Simulation summary

Au5Zn in P-62m was studied in SevenNet-l3i5 (machine-learned potential), where its cell volume V (Z = 1) equals 105.3 Å³ and its volume per atom equals 17.54 Å³.

Within HSE06 hybrid DFT, orthorhombic BaZn2O3 in Immm is found to have a cell volume V (Z = 2) of 159.7 Å³.

monoclinic Mg6In5Sb in P2/m was studied in r2SCAN meta-GGA, where its cell volume V equals 275.8 Å³ and its number of atoms in the cell equals 12.

cubic Hf2PdAg in Fm-3m was studied in DFT (PBEsol), where its cell volume V (16 atoms) equals 293.7 Å³.

Within PBE+U, hexagonal GdRu6GaGe5 in P6mm is found to have a cell volume V of 208.5 Å³ and a number of atoms in the cell of 13.

hexagonal WReS2Se2 in P-6m2 was studied in rev-vdW-DF2, where its cell volume V equals 116.8 Å³, its number of formula units Z equals 1 and its volume per atom equals 19.47 Å³.

Within HSEsol+SOC, La3AsPSe in C2/c is found to have a cell volume V of 663.7 Å³, a number of formula units Z of 4 and a volume per atom of 27.65 Å³.

trigonal SrYAu2Zn2 in P-3m1 was studied in DFT-LDA, where its cell volume V (6 atoms) equals 126.7 Å³ and its volume per atom equals 21.12 Å³.

Within DFT-LDA, trigonal Cd2SeTe in P3m1 is found to have a cell volume V of 122.0 Å³, a number of formula units Z of 1 and a volume per atom of 30.50 Å³.

orthorhombic MoRhSi in Pnma was studied in r2SCAN meta-GGA, where its cell volume V (12 atoms) equals 167.2 Å³ and its volume per atom equals 13.93 Å³.

BaTa3Zn5 in P-3m1 was studied in r2SCAN meta-GGA, where its cell volume V equals 1544 Å³ and its number of atoms in the cell equals 72.

orthorhombic Ag2InTe3 in Imm2 was studied in r2SCAN+rVV10, where its cell volume V equals 387.6 Å³, its number of atoms in the cell equals 12 and its volume per atom equals 32.30 Å³.